First-principles data

crystal; symmetry; functional; result
N8Si6Sr; Imm2; r²SCAN shifted to the HSE06 gap; "long-wavelength index of refraction 2.02; ion-clamped dielectric constant 4.10; refractive index at 589 nm 2.06; long-wavelength birefringence 0.034; birefringence Δn at 589 nm 0.040; Abbe number Vd 38"
RbTe8V5; C2/m; r²SCAN+rVV10; density of states at the Fermi level 0.36 per eV per atom